{"formula": "YCu6Ge2", "sg": "P4/mmm, No. 123", "xc": "r2SCAN", "plasma frequency [eV]": 5.65, "rms Fermi velocity [×10⁵ m/s]": 7.17, "resistivity times mean free path [×10⁻¹⁶ Ω m²]": 11.7, "lowest plasma frequency [eV]": 5.51, "highest plasma frequency [eV]": 5.92, "resistivity times mean free path along best axis [×10⁻¹⁶ Ω m²]": 11.0}
{"formula": "HgPdRh2O6", "sg": "Cmmm", "xc": "r2SCAN", "plasma frequency [eV]": 2.43, "rms Fermi velocity [×10⁵ m/s]": 2.46, "resistivity times mean free path [×10⁻¹⁶ Ω m²]": 22.6, "lowest plasma frequency [eV]": 1.45, "highest plasma frequency [eV]": 3.19, "resistivity times mean free path along best axis [×10⁻¹⁶ Ω m²]": 13.2}
{"formula": "Nb2V3W2", "sg": "C2/m, No. 12", "xc": "r2SCAN", "plasma frequency [eV]": 5.17, "rms Fermi velocity [×10⁵ m/s]": 3.79, "resistivity times mean free path [×10⁻¹⁶ Ω m²]": 7.81, "lowest plasma frequency [eV]": 4.77, "highest plasma frequency [eV]": 5.71, "resistivity times mean free path along best axis [×10⁻¹⁶ Ω m²]": 6.49}
{"formula": "MgPd6Sb", "sg": "P4/mmm, No. 123", "xc": "r2SCAN", "plasma frequency [eV]": 3.83, "rms Fermi velocity [×10⁵ m/s]": 3.97, "resistivity times mean free path [×10⁻¹⁶ Ω m²]": 16.1, "lowest plasma frequency [eV]": 3.78, "highest plasma frequency [eV]": 3.85, "resistivity times mean free path along best axis [×10⁻¹⁶ Ω m²]": 15.7}
{"formula": "SrPdPtGa2", "sg": "P4/nmm, No. 129", "xc": "r2SCAN", "plasma frequency [eV]": 4.88, "rms Fermi velocity [×10⁵ m/s]": 5.79, "resistivity times mean free path [×10⁻¹⁶ Ω m²]": 12.7, "lowest plasma frequency [eV]": 3.41, "highest plasma frequency [eV]": 5.46, "resistivity times mean free path along best axis [×10⁻¹⁶ Ω m²]": 9.84}
{"formula": "LaCoNb2N4", "sg": "Cmcm, No. 63", "xc": "r2SCAN", "plasma frequency [eV]": 1.58, "rms Fermi velocity [×10⁵ m/s]": 2.54, "resistivity times mean free path [×10⁻¹⁶ Ω m²]": 54.8, "lowest plasma frequency [eV]": 0.46, "highest plasma frequency [eV]": 2.48, "resistivity times mean free path along best axis [×10⁻¹⁶ Ω m²]": 24.3}
{"formula": "La6Ir3Au", "sg": "P21/m, No. 11", "xc": "r2SCAN", "plasma frequency [eV]": 1.79, "rms Fermi velocity [×10⁵ m/s]": 2.49, "resistivity times mean free path [×10⁻¹⁶ Ω m²]": 41.7, "lowest plasma frequency [eV]": 1.59, "highest plasma frequency [eV]": 2.01, "resistivity times mean free path along best axis [×10⁻¹⁶ Ω m²]": 34.0}
{"formula": "La2NiSnN", "sg": "P21/m, No. 11", "xc": "r2SCAN", "plasma frequency [eV]": 2.02, "rms Fermi velocity [×10⁵ m/s]": 3.21, "resistivity times mean free path [×10⁻¹⁶ Ω m²]": 41.8, "lowest plasma frequency [eV]": 0.88, "highest plasma frequency [eV]": 3.08, "resistivity times mean free path along best axis [×10⁻¹⁶ Ω m²]": 19.1}
{"formula": "VTeS2", "sg": "P2/m, No. 10", "xc": "r2SCAN+rVV10", "plasma frequency [eV]": 3.95, "rms Fermi velocity [×10⁵ m/s]": 5.97, "resistivity times mean free path [×10⁻¹⁶ Ω m²]": 25.4, "lowest plasma frequency [eV]": 0.84, "highest plasma frequency [eV]": 6.01, "resistivity times mean free path along best axis [×10⁻¹⁶ Ω m²]": 14.3}
{"formula": "Ca5Cu2Cd", "sg": "I4/mcm, No. 140", "xc": "r2SCAN", "plasma frequency [eV]": 3.17, "rms Fermi velocity [×10⁵ m/s]": 4.24, "resistivity times mean free path [×10⁻¹⁶ Ω m²]": 21.8, "lowest plasma frequency [eV]": 2.88, "highest plasma frequency [eV]": 3.31, "resistivity times mean free path along best axis [×10⁻¹⁶ Ω m²]": 20.1}
{"formula": "Sr2Au4In3Bi", "sg": "P-4m2, No. 115", "xc": "r2SCAN", "plasma frequency [eV]": 4.41, "rms Fermi velocity [×10⁵ m/s]": 6.38, "resistivity times mean free path [×10⁻¹⁶ Ω m²]": 17.0, "lowest plasma frequency [eV]": 2.69, "highest plasma frequency [eV]": 5.05, "resistivity times mean free path along best axis [×10⁻¹⁶ Ω m²]": 13.2}
{"formula": "Zr3PtAl3", "sg": "Cmcm, No. 63", "xc": "r2SCAN", "plasma frequency [eV]": 3.65, "rms Fermi velocity [×10⁵ m/s]": 4.18, "resistivity times mean free path [×10⁻¹⁶ Ω m²]": 16.1, "lowest plasma frequency [eV]": 2.03, "highest plasma frequency [eV]": 5.41, "resistivity times mean free path along best axis [×10⁻¹⁶ Ω m²]": 7.50}